La1 N6 Na3 U2 (C2/m, no. 12) was studied in DFT-r2SCAN, where its principal component of the electric field gradient at the lanthanum site equals 27.2 ×10²¹ V/m², its EFG asymmetry (La) equals 0.99, its abs(CQ) for La equals 135 MHz, its highest-frequency La NQR line equals 25.9 MHz, its principal component of the electric field gradient at the uranium site equals 67.9 ×10²¹ V/m² and its EFG asymmetry (U) equals 0.54.

Within r2SCAN+rVV10, Pt1 S6 V2 (C2/m, no. 12) is found to have a principal component of the electric field gradient at the vanadium site of 4.31 ×10²¹ V/m², an EFG asymmetry (V) of 0.60, an abs(CQ) for V of 5.42 MHz and a highest-frequency V NQR line of 1.12 MHz.

Within DFT-r2SCAN, Ac2 Ca1 Si2 (P4/mbm, no. 127) is found to have a principal component of the electric field gradient at the silicon site of 2.75 ×10²¹ V/m² and an EFG asymmetry (Si) of 0.18.

Ag7 Bi1 F12 (R-3, no. 148) was studied in DFT-r2SCAN, where its principal component of the electric field gradient at the bismuth site equals -11.3 ×10²¹ V/m², its EFG asymmetry (Bi) equals 0.00, its abs(CQ) for Bi equals 115 MHz and its highest-frequency Bi NQR line equals 19.2 MHz.

Within r2SCAN+U, cubic double perovskite Sr2CrTaO6 is found to have a principal component of the electric field gradient at the oxygen site of 2.95 ×10²¹ V/m², an EFG asymmetry (O) of 0.03, an abs(CQ) for O of 1.82 MHz and a highest-frequency O NQR line of 0.547 MHz.

Within DFT-r2SCAN, TaRuPdPt (Pmmm) is found to have a principal component of the electric field gradient at the tantalum site of -3.62 ×10²¹ V/m², an abs(CQ) for Ta of 278 MHz, a highest-frequency Ta NQR line of 59.1 MHz, a principal component of the electric field gradient at the ruthenium site of -4.56 ×10²¹ V/m² and an EFG asymmetry (Ru) of 0.54.

Within DFT-r2SCAN, Ba2 K3 O6 Pa1 (C2/m, no. 12) is found to have a principal component of the electric field gradient at the barium site of 17.7 ×10²¹ V/m², an EFG asymmetry (Ba) of 0.12, an abs(CQ) for Ba of 101 MHz, a highest-frequency Ba NQR line of 50.6 MHz, a principal component of the electric field gradient at the protactinium site of 18.6 ×10²¹ V/m² and an EFG asymmetry (Pa) of 0.15.

Ge2 Ni2 Sc1 Si1 (I4/mmm, no. 139) was studied in DFT-r2SCAN, where its principal component of the electric field gradient at the scandium site equals 0.64 ×10²¹ V/m², its EFG asymmetry (Sc) equals 0.00, its abs(CQ) for Sc equals 3.38 MHz, its highest-frequency Sc NQR line equals 0.724 MHz, its principal component of the electric field gradient at the germanium site equals 10.7 ×10²¹ V/m² and its EFG asymmetry (Ge) equals 0.09.

Within DFT-r2SCAN, Hf3TaNi2 (Fmm2) is found to have a principal component of the electric field gradient at the tantalum site of 11.6 ×10²¹ V/m², an EFG asymmetry (Ta) of 0.87, an abs(CQ) for Ta of 890 MHz, a highest-frequency Ta NQR line of 175 MHz, a principal component of the electric field gradient at the nickel site of -2.27 ×10²¹ V/m² and an EFG asymmetry (Ni) of 0.31.

Within DFT-r2SCAN, Cr3 Cu2 Mn1 Se8 (R-3m, no. 166) is found to have a principal component of the electric field gradient at the copper site of 0.16 ×10²¹ V/m², an EFG asymmetry (Cu) of 0.00, an abs(CQ) for Cu of 0.834 MHz, a highest-frequency Cu NQR line of 0.417 MHz, a principal component of the electric field gradient at the manganese site of -0.45 ×10²¹ V/m² and an EFG asymmetry (Mn) of 0.00.

Hf2 Sn1 Ta1 (P4/mmm, no. 123) was studied in DFT-r2SCAN, where its principal component of the electric field gradient at the hafnium site equals -2.18 ×10²¹ V/m², its EFG asymmetry (Hf) equals 0.00, its abs(CQ) for Hf equals 178 MHz, its highest-frequency Hf NQR line equals 38.1 MHz, its principal component of the electric field gradient at the tantalum site equals 26.8 ×10²¹ V/m² and its EFG asymmetry (Ta) equals 0.00.

Within r2SCAN+rVV10, SrInAlTe4 (P4/nbm) is found to have a principal component of the electric field gradient at the tellurium site of -29.4 ×10²¹ V/m² and an EFG asymmetry (Te) of 0.57.

Within DFT-r2SCAN, C1 N1 Sb2 Sc4 (P-3m1, no. 164) is found to have a principal component of the electric field gradient at the carbon site of 0.51 ×10²¹ V/m², an EFG asymmetry (C) of 0.00, a principal component of the electric field gradient at the antimony site of -31.0 ×10²¹ V/m², an EFG asymmetry (Sb) of 0.00, an abs(CQ) for Sb of 407 MHz and a highest-frequency Sb NQR line of 122 MHz.

Within r2SCAN+rVV10, Br1 I2 Rb1 (Pnma, no. 62) is found to have a principal component of the electric field gradient at the rubidium site of -0.74 ×10²¹ V/m², an EFG asymmetry (Rb) of 0.31, an abs(CQ) for Rb of 2.38 MHz, a highest-frequency Rb NQR line of 1.21 MHz, a principal component of the electric field gradient at the bromine site of 30.4 ×10²¹ V/m² and an EFG asymmetry (Br) of 0.04.

Cd1 Ge2 Ho2 (P4/mbm, no. 127) was studied in DFT-r2SCAN, where its principal component of the electric field gradient at the cadmium site equals -3.63 ×10²¹ V/m², its EFG asymmetry (Cd) equals 0.00, its principal component of the electric field gradient at the germanium site equals -11.5 ×10²¹ V/m², its EFG asymmetry (Ge) equals 0.40, its abs(CQ) for Ge equals 54.3 MHz and its highest-frequency Ge NQR line equals 8.93 MHz.

Br6 Na1 Np1 Rb2 (P21/c, no. 14) was studied in r2SCAN+U, where its principal component of the electric field gradient at the rubidium site equals -1.26 ×10²¹ V/m², its EFG asymmetry (Rb) equals 0.18, its abs(CQ) for Rb equals 4.08 MHz, its highest-frequency Rb NQR line equals 2.05 MHz, its principal component of the electric field gradient at the sodium site equals -0.142 ×10²¹ V/m² and its EFG asymmetry (Na) equals 0.98.

Cu1 Pt4 Se8 (F-43m, no. 216) was studied in DFT-r2SCAN, where its principal component of the electric field gradient at the copper site equals 0.00 ×10²¹ V/m².

Am1 Cl6 Fr1 (R-3m, no. 166) was studied in r2SCAN+rVV10, where its principal component of the electric field gradient at the francium site equals -1.74 ×10²¹ V/m², its EFG asymmetry (Fr) equals 0.04, its principal component of the electric field gradient at the chlorine site equals 11.3 ×10²¹ V/m², its EFG asymmetry (Cl) equals 0.16, its abs(CQ) for Cl equals 22.3 MHz and its highest-frequency Cl NQR line equals 11.2 MHz.

Rb3LiTl2I6 (C2/m) was studied in r2SCAN+rVV10, where its principal component of the electric field gradient at the lithium site equals 0.014 ×10²¹ V/m², its EFG asymmetry (Li) equals 0.49, its abs(CQ) for Li equals 0.013 MHz, its highest-frequency Li NQR line equals 0.007 MHz, its principal component of the electric field gradient at the thallium site equals 3.09 ×10²¹ V/m² and its EFG asymmetry (Tl) equals 0.13.

Cl2 Cs3 I1 (P-3m1, no. 164) was studied in r2SCAN+rVV10, where its principal component of the electric field gradient at the iodine site equals 3.58 ×10²¹ V/m², its EFG asymmetry (I) equals 0.00, its abs(CQ) for I equals 59.6 MHz, its highest-frequency I NQR line equals 17.9 MHz, its principal component of the electric field gradient at the chlorine site equals -0.32 ×10²¹ V/m² and its EFG asymmetry (Cl) equals 0.00.

Bi5In2O12 (C2/m) was studied in DFT-r2SCAN, where its principal component of the electric field gradient at the indium site equals 4.28 ×10²¹ V/m², its EFG asymmetry (In) equals 0.01, its abs(CQ) for In equals 79.9 MHz and its highest-frequency In NQR line equals 13.3 MHz.

Ag1 Pt6 Sn1 (P4/mmm, no. 123) was studied in DFT-r2SCAN, where its principal component of the electric field gradient at the silver site equals 0.95 ×10²¹ V/m², its EFG asymmetry (Ag) equals 0.00, its principal component of the electric field gradient at the tin site equals -2.20 ×10²¹ V/m² and its EFG asymmetry (Sn) equals 0.00.

Within DFT-r2SCAN, O12 Pa3 Rb4 U1 (Im-3m, no. 229) is found to have a principal component of the electric field gradient at the rubidium site of -0.68 ×10²¹ V/m², an EFG asymmetry (Rb) of 0.00, an abs(CQ) for Rb of 2.18 MHz, a highest-frequency Rb NQR line of 1.09 MHz and a principal component of the electric field gradient at the uranium site of 0.00 ×10²¹ V/m².

Within DFT-r2SCAN, Mn3 Mo2 Si1 (P63/mmc, no. 194) is found to have a principal component of the electric field gradient at the molybdenum site of -5.28 ×10²¹ V/m², an EFG asymmetry (Mo) of 0.20, an abs(CQ) for Mo of 2.81 MHz, a highest-frequency Mo NQR line of 0.836 MHz, a principal component of the electric field gradient at the manganese site of -2.43 ×10²¹ V/m² and an EFG asymmetry (Mn) of 0.49.

Ba2 Co1 Nb1 O6 (I4/mmm, no. 139) was studied in r2SCAN+U, where its principal component of the electric field gradient at the barium site equals -0.86 ×10²¹ V/m², its EFG asymmetry (Ba) equals 0.01, its abs(CQ) for Ba equals 4.88 MHz, its highest-frequency Ba NQR line equals 2.44 MHz, its principal component of the electric field gradient at the cobalt site equals 11.4 ×10²¹ V/m² and its EFG asymmetry (Co) equals 0.00.

Ir4 Mg3 Ta1 (P4/mmm, no. 123) was studied in DFT-r2SCAN, where its principal component of the electric field gradient at the tantalum site equals -3.91 ×10²¹ V/m², its EFG asymmetry (Ta) equals 0.00, its abs(CQ) for Ta equals 300 MHz and its highest-frequency Ta NQR line equals 64.3 MHz.

Al2 Br8 Sn1 (C2/m, no. 12) was studied in r2SCAN+rVV10, where its principal component of the electric field gradient at the aluminum site equals -1.34 ×10²¹ V/m², its EFG asymmetry (Al) equals 0.26, its abs(CQ) for Al equals 4.76 MHz, its highest-frequency Al NQR line equals 1.41 MHz, its principal component of the electric field gradient at the tin site equals -3.03 ×10²¹ V/m² and its EFG asymmetry (Sn) equals 0.41.

CaBr2·4H2O (P-1, no. 2) was studied in r2SCAN+rVV10, where its principal component of the electric field gradient at the calcium site equals 1.78 ×10²¹ V/m², its EFG asymmetry (Ca) equals 0.69, its abs(CQ) for Ca equals 1.76 MHz and its highest-frequency Ca NQR line equals 0.358 MHz.

Within DFT-r2SCAN, Li6Ti2O7 (P-1) is found to have a principal component of the electric field gradient at the titanium site of 2.23 ×10²¹ V/m², an EFG asymmetry (Ti) of 0.93, an abs(CQ) for Ti of 13.3 MHz and a highest-frequency Ti NQR line of 2.59 MHz.

Nb4 Sc1 Ta1 (P-1, no. 2) was studied in DFT-r2SCAN, where its principal component of the electric field gradient at the scandium site equals -2.03 ×10²¹ V/m², its EFG asymmetry (Sc) equals 0.82, its abs(CQ) for Sc equals 10.8 MHz, its highest-frequency Sc NQR line equals 2.14 MHz, its principal component of the electric field gradient at the tantalum site equals 10.4 ×10²¹ V/m² and its EFG asymmetry (Ta) equals 0.58.

Within DFT-r2SCAN, Ba2 In3 Mg4 Zn1 (P-4m2, no. 115) is found to have a principal component of the electric field gradient at the barium site of 3.20 ×10²¹ V/m², an EFG asymmetry (Ba) of 0.13, an abs(CQ) for Ba of 18.3 MHz and a highest-frequency Ba NQR line of 9.16 MHz.

Ag6 Al1 (R-3, no. 148) was studied in DFT-r2SCAN, where its principal component of the electric field gradient at the silver site equals 0.88 ×10²¹ V/m², its EFG asymmetry (Ag) equals 0.51, its principal component of the electric field gradient at the aluminum site equals -0.11 ×10²¹ V/m², its EFG asymmetry (Al) equals 0.00, its abs(CQ) for Al equals 0.377 MHz and its highest-frequency Al NQR line equals 0.113 MHz.